| formula | space group | case | functional | theoretical electronic band gap [eV] |
|---|---|---|---|---|
| Y$_x$Bi$_{1-x}$VO$_4$ (x = 0.875) | I4$_1$/amd, No. 141 | randomly substituted solid solution | HSE06 | 4.25 |